compound & symmetry & method & optical reflectivity R at 450 nm [%] & optical reflectivity R at 550 nm [%] & optical reflectivity R at 633 nm [%] & optical reflectivity R at 650 nm [%] \\
\hline
CaRh6Sn6 & Immm & r2SCAN & 43 & 45 & 54 & 56 \\
Ca2PtGaO6 & P2_1/c & r2SCAN & 20 & 15 & 13 & 12 \\